First-principles data

r2SCAN shifted to the HSE06 gap run on ordered Sr0.5Ca0.5NpO4 (space group P2/c, No. 13) finished: refractive index at 589 nm (at 16° from c) = 2.23, refractive index at 589 nm (at 28° from a) = 2.28, refractive index at 589 nm (along b) = 2.43
r2SCAN shifted to the HSE06 gap+SOC run on Y2Te3 (space group Fddd) finished: refractive index at 589 nm (along a) = 3.85, refractive index at 589 nm (along b) = 3.82, refractive index at 589 nm (along c) = 3.83
r2SCAN+rVV10 shifted to the HSE06 gap run on ordered Cs0.75K0.25Te (space group Immm, No. 71) finished: refractive index at 589 nm (along a) = 1.91, refractive index at 589 nm (along b) = 2.50, refractive index at 589 nm (along c) = 1.95
r2SCAN+rVV10 shifted to the HSE06 gap run on C7H5BrO3 (space group P-1, No. 2) finished: refractive index at 589 nm (at 19° from b) = 1.52, refractive index at 589 nm (at 29° from a) = 1.96, refractive index at 589 nm (at 46° from c) = 2.09
r2SCAN+U shifted to the HSE06 gap run on SnHfMnO6 (space group P4_2nm, No. 102) finished: refractive index at 589 nm (across c) = 2.28, refractive index at 589 nm (along c) = 2.40
r2SCAN shifted to the HSE06 gap run on CdB2F8 (space group C2/c, No. 15) finished: refractive index at 589 nm (along b) = 1.38, refractive index at 589 nm (at 36° from c) = 1.38, refractive index at 589 nm (at 23° from a) = 1.39
r2SCAN+rVV10 shifted to the HSE06 gap run on ordered Hg0.2Cd0.8S (space group R3m, No. 160) finished: refractive index at 589 nm (across c) = 2.52, refractive index at 589 nm (along c) = 2.59
r2SCAN+U shifted to the HSE06 gap run on AlMnTlF6 (space group Imma, No. 74) finished: refractive index at 589 nm (along a) = 1.57, refractive index at 589 nm (along b) = 1.57, refractive index at 589 nm (along c) = 1.58